Q: What does DFT (r2SCAN) give for As₂CoNiS₂ (P2₁)?
A: The electron occupation of the 3d subshell per nickel atom is 8.7, the nickel 3d band centre (filled states only, Fermi level at zero) is -2.80 eV, the electron occupation of the 3d subshell per cobalt atom is 7.8, the cobalt 3d band centre (filled states only, Fermi level at zero) is -2.13 eV, the electron occupation of the 4s subshell per arsenic atom is 1.8 and the arsenic 4s band centre (filled states only, Fermi level at zero) is -11.20 eV.

Task: estimate the DFT (r2SCAN) result for BaCCl₂N₂Yb (Cm).
Answer: electron occupation of the 5p subshell per barium atom 5.8, barycentre of the filled part of the Ba 5p band referenced to the valence band edge E_v -15.01 eV, electron occupation of the 5d subshell per ytterbium atom 0.9, barycentre of the filled part of the Yb 5d band referenced to the valence band edge E_v -6.54 eV, electron occupation of the 4f subshell per ytterbium atom 13.9 and barycentre of the filled part of the Yb 4f band referenced to the valence band edge E_v -0.09 eV

Q: What does DFT (r2SCAN) give for Rh₄Sn₁₃Sr₃ (Pm3̄n)?
A: The electron occupation of the 4d subshell per rhodium atom is 8.5, the rhodium 4d band centre (filled states only, Fermi level at zero) is -2.72 eV, the electron occupation of the 5s subshell per tin atom is 1.6, the tin 5s band centre (filled states only, Fermi level at zero) is -7.19 eV, the electron occupation of the 5p subshell per tin atom is 2.6 and the tin 5p band centre (filled states only, Fermi level at zero) is -2.97 eV.

Q: What does DFT (r2SCAN) give for K2GeO3 (Cmc21)?
A: The electron occupation of the 3p subshell per potassium atom is 6.0, the barycentre of the filled part of the K 3p band referenced to the valence band edge E_v is -11.63 eV, the electron occupation of the 4s subshell per germanium atom is 0.6, the barycentre of the filled part of the Ge 4s band referenced to the valence band edge E_v is -6.52 eV, the electron occupation of the 4p subshell per germanium atom is 1.0 and the barycentre of the filled part of the Ge 4p band referenced to the valence band edge E_v is -3.23 eV.